compound, symmetry, theory, bulk modulus B [GPa]
BiInS3, R3m, PET-OMat-S+D3(BJ) (machine-learned potential), 40
CuFeF6, R32, r2SCAN+U, 35
CoC₈O₄F₄·4H₂O, P1̄, r2SCAN+U+rVV10, 30
V4Co5As5, I-4, DFT-r2SCAN, 176
YHf2N, Cmmm, DFT-r2SCAN, 114
sodium calcium lead bromide Na₂CaPbBr₆, R3, DFT-PBEsol, 21
ε1-copper germanide, Pmmn, DFT-r2SCAN, 144
C₉H₁₄CdKN₃O₁₀, P1̄, r2SCAN+rVV10, 28